Calculated properties

Calculations on Ge vacancy in GeAsSe [Pnna] (site 4c at 0.25 0 0.23, in the growth that favours it most) with r²SCAN+rVV10 with HSE06 band edges (remark: further charges may be stable) yield a formation energy at the VBM for charge state +2 of 1.78 eV, a formation energy at the VBM for charge state +1 of 1.54 eV, a formation energy at the VBM for charge state 0 of 2.17 eV, a formation energy at the VBM for charge state -1 of 3.01 eV and a formation energy at the VBM for charge state -2 of 4.63 eV.